First-principles data

MgCN2 in C2/m, #12 | PET-OMAD-S (machine-learned potential) | unit cell volume (Z = 2) 86.75 Å³
CuAl in R-3m, #166 | PET-MAD-S 1.6 (machine-learned potential) | volume of the unit cell (hexagonal axes) 80.22 Å³ | number of formula units Z 3 | volume per atom 13.37 Å³
Nd3Co11B4 in P6/mmm | r²SCAN | volume of the unit cell (18 atoms) 220.1 Å³ | volume per atom 12.23 Å³
monoclinic Ta2NiSe5 | r2SCAN+rVV10 | cell volume (32 atoms) 709.1 Å³
SrSiN2 in I-42d | PET-MAD-S 1.6 (machine-learned potential) | unit cell volume (Z = 4) 209.5 Å³
Ge2SiC in Pmm2 | PBE | volume of the unit cell (4 atoms) 65.35 Å³
WV2 in P-3m1, #164 | PBEsol | conventional cell volume 41.59 Å³ | number of formula units Z 1
Sn5Ba3 in Cmcm, #63 | r²SCAN | cell volume V (32 atoms) 1139 Å³
PtFe2MnGe2 in P3m1, #156 | MACE-MPA-0 (machine-learned potential) | unit cell volume 81.77 Å³ | number of formula units Z 1
Cd3BeTe4 in I-42m | HSE06 | unit cell volume 504.8 Å³ | number of atoms in the cell 16 | volume per atom 31.55 Å³
AlAsO4 in P3121 | r2SCAN+rVV10 | cell volume V 239.8 Å³ | number of formula units Z 3
Ge2SnSiO8 in Pmmm | SevenNet-0 (machine-learned potential) | unit-cell volume 120.8 Å³ | number of formula units Z 1 | volume per atom 10.07 Å³
Hg7S2Se2Te3 in R3m, #160 | PBEsol | cell volume V (hexagonal axes) 1273 Å³ | number of atoms in the cell 42
GaMn5B2 in I4/mcm, #140 | r²SCAN | conventional cell volume 346.2 Å³ | number of atoms in the cell 32 | volume per atom 10.82 Å³
PdPt2Si in Pnma, #62 | r²SCAN | conventional cell volume 235.7 Å³ | number of atoms in the cell 16
HfTaC2 in P4/mmm, #123 | WC | cell volume V 46.38 Å³ | number of formula units Z 1
Ga4Ni5Ge in Cmcm, #63 | PBE | cell volume V (40 atoms) 528.4 Å³
Rh6Cu3AlIn2 in C2/m | PBEsol | volume of the conventional unit cell 333.8 Å³ | number of atoms in the cell 24
GaAl2BP4 in P3m1 | TPSS | unit cell volume 147.6 Å³ | number of formula units Z 1
BiRb in P4/mmm, #123 | PET-OMat-S (machine-learned potential) | cell volume 75.85 Å³ | number of formula units Z 1 | volume per atom 37.93 Å³
Zn2CaSi2 in Imm2, #44 | PBE | unit cell volume 184.5 Å³ | number of formula units Z 2 | volume per atom 18.45 Å³
Zn4Cu2La in I4/mmm, #139 | r²SCAN | volume of the unit cell 225.8 Å³ | number of formula units Z 2 | volume per atom 16.13 Å³
Ni in Fm-3m | r2SCAN+rVV10 | cell volume 41.71 Å³ | number of atoms in the cell 4
AlHg2NaBr6 in P1, #1 | r2SCAN+rVV10 | conventional cell volume 315.1 Å³ | number of atoms in the cell 10
Zn7S4Se3 in R3m, #160 | r²SCAN | cell volume V (hexagonal axes, Z = 3) 878.0 Å³
InCdPSe in R3m, #160 | PET-OMAD-S (machine-learned potential) | volume of the unit cell (hexagonal axes, Z = 3) 320.2 Å³
AlPSe4 in I-4, #82 | PBEsol | unit cell volume 305.2 Å³ | number of atoms in the cell 12
Mn2CoNi in P2/m | SevenNet-0 (machine-learned potential) | cell volume V 42.60 Å³ | number of formula units Z 1
MnCuNaTe2 in P6_3/mmc, #194 | r²SCAN | unit-cell volume 512.8 Å³ | number of formula units Z 4
ABW-type AlCsSiO4 | r²SCAN | unit-cell volume (Z = 4) 458.9 Å³
Sr4O3 in P-43m, #215 | TM | unit cell volume (7 atoms) 185.0 Å³
skutterudite Sn3Co2Se3 | r²SCAN | conventional cell volume (hexagonal axes) 1993 Å³ | number of formula units Z 12